First-principles data

Y6C2N (#12) was studied in SevenNet-l3i5 (machine-learned potential), where its cell volume V equals 404.7 Å³ and its number of formula units Z equals 2.
lanthanum lutetium scandium oxide (La6LuScO2) (#225) was studied in HISS+SOC, where its unit cell volume (Z = 4) equals 1110 Å³.
Ga2AlB2N5 (R3m) was studied in DFT-r2SCAN, where its cell volume V (hexagonal axes) equals 269.9 Å³ and its number of formula units Z equals 3.
Within EAM (force field), intermetallic Zr6Au2Cu (#12) (remark: doubtful: it relaxed to a cell whose proportions differ from the given one's by over 8%) is found to have a cell volume V of 381.0 Å³ and a number of formula units Z of 2.
Within B3LYP, intermetallic Nb5W (#65) is found to have a conventional cell volume of 215.2 Å³ and a number of atoms in the cell of 12.
Within r2SCAN+rVV10, dichlorodifluoromethane (CCl2F2) (#43) is found to have a volume of the unit cell of 751.2 Å³ and a number of atoms in the cell of 40.
Within PET-OMat-S (machine-learned potential), intermetallic Ni4In3Sn3 (#156) is found to have a cell volume V (10 atoms) of 191.6 Å³ and a volume per atom of 19.16 Å³.
Ba14Fe6O11(AsO4)8 (#5) was studied in r2SCAN+U, where its volume of the unit cell equals 2160 Å³ and its number of atoms in the cell equals 142.
niobium molybdenum iridium oxide (Nb2MoIrO8) (#44) was studied in MS1, where its volume of the unit cell equals 274.7 Å³, its number of formula units Z equals 2 and its volume per atom equals 11.44 Å³.
Within PET-OMAD-S (machine-learned potential), lithium thallium mercury telluride (LiTlHgTe2) (#12) is found to have a volume of the unit cell of 591.4 Å³ and a number of atoms in the cell of 20.
Within DFT-PBEsol, Fe2SeTe (#21) is found to have a cell volume V of 173.5 Å³, a number of formula units Z of 2 and a volume per atom of 21.69 Å³.
intermetallic SrMgPd2 (#166) was studied in DFT-r2SCAN, where its volume of the conventional unit cell (hexagonal axes) equals 278.7 Å³ and its number of formula units Z equals 3.
intermetallic V3Zn6Al2Ga (#12) was studied in DFT-PBEsol, where its unit cell volume equals 324.8 Å³ and its number of atoms in the cell equals 24.
Pb2CuMgO4 (P4/mmm) was studied in MACE-MPA-0 (machine-learned potential), where its volume of the unit cell equals 133.0 Å³ and its number of formula units Z equals 1.
rhombohedral cesium germanium bromide was studied in PBE+D3, where its unit cell volume (hexagonal axes) equals 523.8 Å³ and its number of formula units Z equals 3.
sodium lead yttrium chloride (NaPbYCl6) (#163) was studied in r2SCAN+rVV10, where its cell volume V equals 506.2 Å³ and its number of formula units Z equals 2.
intermetallic YZrPtPd (#216) was studied in DFT-r2SCAN, where its volume of the conventional unit cell (Z = 4) equals 317.5 Å³.
orthorhombic-I ZrO2 (Pbca) was studied in SevenNet-0 (machine-learned potential), where its conventional cell volume (Z = 8) equals 280.9 Å³.
ZnMoF6 (R-3) was studied in DFT-PBEsol, where its unit cell volume (hexagonal axes, 24 atoms) equals 319.9 Å³.
Within PBE+D3(BJ), TaPtS2Se2 (#164) is found to have a unit cell volume (Z = 1) of 117.8 Å³.
intermetallic Ca2PdAu3Al2 (#156) was studied in MACE-MPA-0 (machine-learned potential), where its unit-cell volume (8 atoms) equals 167.6 Å³ and its volume per atom equals 20.95 Å³.
Within DFT-PBE, RbIF6 (#186) is found to have a unit cell volume (Z = 2) of 597.6 Å³.
cubic K2Sn2O3 was studied in DFT-r2SCAN, where its cell volume (Z = 4) equals 584.4 Å³.
Within PET-OMAD-S (machine-learned potential), Ge2Sb2Se5 (#8) is found to have a unit cell volume (18 atoms) of 453.1 Å³ and a volume per atom of 25.17 Å³.
manganese indium tin chloride (MnIn2SnCl6) (#148) was studied in r2SCAN+U+rVV10, where its cell volume (hexagonal axes, Z = 3) equals 836.7 Å³ and its volume per atom equals 27.89 Å³.
Within DFT (LDA), TiAl2 (Cmmm) is found to have a unit cell volume (Z = 4) of 182.2 Å³.
Within DFT-r2SCAN, Hf2In5 (P4/mbm) is found to have a unit cell volume of 325.4 Å³ and a number of atoms in the cell of 14.
intermetallic Cu2HfGa (#194) was studied in r2SCAN+rVV10, where its unit cell volume equals 117.4 Å³ and its number of formula units Z equals 2.
Within DFT-r2SCAN, cesium lithium molybdenum oxide (CsLiMo3O10) (#62) is found to have a unit cell volume (Z = 4) of 927.0 Å³.
Within DFT-r2SCAN, intermetallic Pt6SnBi (#107) is found to have a conventional cell volume of 859.7 Å³ and a number of atoms in the cell of 48.
ordered Ta0.75Nb0.25W (#65) was studied in DFT-PBEsol, where its unit cell volume (16 atoms) equals 263.7 Å³.
Within r2SCAN+rVV10, cesium cadmium arsenide (CsCdAs) (#194) is found to have a volume of the unit cell (6 atoms) of 205.7 Å³.